First-principles data

Task: estimate the GGA-PBEsol result for Al<sub>2</sub>PN (R3m).
Answer: bulk modulus 112 GPa

Task: estimate the GGA-PBE result for ordered HfSn<sub>0.5</sub>Ge<sub>0.5</sub>O<sub>4</sub> (Immm) (biaxially strained by -0.8% in the (001) plane).
Answer: lattice constant a 6.262 Å, lattice constant b 6.682 Å, lattice constant c 6.803 Å, density 7.890 g/cm³, mean distance to the nearest neighbour 1.984 Å and shortest distance from Sn to its first shell of neighbours 2.022 Å

Task: estimate the GGA-PBE result for BaLa<sub>2</sub>NiO<sub>5</sub> (I4/mcm).
Answer: net magnetic moment 0.00 μB per atom

Experimentally, MnSe (Fm-3m) has a density of 5.45 g/cm³ and a cohesive energy of 680 kJ/mol, or 3.52 eV per atom (heats of formation).
Task: estimate the GGA-PBE result for MnSe (Pm-3m).
Answer: density 6.52 g/cm³, energy above competing phases 441 meV/atom, cohesive energy 3.26 eV/atom and states at Fermi level 0.62 per eV per atom